Calculated properties

* cubic PtAgSb [F-43m, #216]: HSE06 computed band-gap energy (incl. SOC) 0.00 eV
* orthorhombic In3Ga8 [Immm, #71]: r2SCAN unscreened plasma frequency 6.71 eV, root-mean-square Fermi velocity 10.1 ×10⁵ m/s, ρ·λ 11.5 ×10⁻¹⁶ Ω m², minimum plasma energy ħω_p 5.51 eV, largest principal plasma frequency 7.28 eV, product of resistivity and electron mean free path along the most favourable axis 10.0 ×10⁻¹⁶ Ω m²
* tetragonal FeHfTaO6 [P42nm, #102]: r2SCAN+U first-neighbor distance r(Ta–O) 1.98 angstrom, first-neighbor distance r(Fe–O) 2.03 angstrom, first-neighbor distance r(Hf–O) 2.07 angstrom
* hexagonal Li3As [P63/mmc, #194], temp. 300 K: r2SCAN lattice thermal conductivity 3.3 W m⁻¹ K⁻¹, lattice contribution to thermal conductivity in the isotopically pure limit 3.4 W m⁻¹ K⁻¹, lattice contribution to the thermal conductivity with 100 nm grains 2.7 W m⁻¹ K⁻¹, lattice thermal diffusivity 1.5 mm²/s, volumetric specific heat at constant volume 2.22 MJ/(m³ K), heat-capacity-weighted anharmonic phonon linewidth as a percentage of frequency 6.3
* monoclinic AgHg2InS4 [Cm, #8], positive charge carriers (holes): r2SCAN with spin–orbit coupling (remark: The undoped crystal's own electrons and holes change the coefficient by 10 μV/K or more up to 10¹⁹ per cm³ at 300 K, up to 10²⁰ at 600 K and up to 10²⁰ at 900 K, and the second set's often at heavier doping and lower temperature too. Those values, of which some even have their sign reversed, hang on the gap, and on giving electrons and holes the same relaxation time. r2SCAN usually makes a gap too narrow. HSE06 gives these bands a gap of 0.68 eV) Seebeck coefficient at 900 K and a carrier concentration of 1e+18 cm⁻³ -73 μV K⁻¹, Seebeck coefficient at 900 K and a carrier concentration of 1e+19 cm⁻³ -42 μV K⁻¹, Seebeck coefficient at 900 K and a carrier concentration of 1e+20 cm⁻³ 182 μV K⁻¹, Seebeck coefficient at 900 K and a carrier concentration of 1e+21 cm⁻³ 117 μV K⁻¹
* monoclinic Nb2O5 [C2/m, #12], under uniaxial strain of +1% in the [001] direction: HSE06 computed band gap Eg 4.01 eV; vs measured: unstrained Nb2O5 (amorphous): band gap 3.4 eV
* orthorhombic YAuIn2 [Cmcm, #63]: r2SCAN reflectance at 450 nm 57 %, reflectance at 550 nm 58 %, reflectance at 633 nm 59 %, reflectance at 650 nm 59 %
* SrZnOS [Cmc21]: r2SCAN frequency of the strongest IR mode 213 cm⁻¹, infrared intensity IIR of the strongest IR-active phonon 412 km/mol, total IR intensity 1828 km/mol, highest polar LO phonon frequency 604 cm⁻¹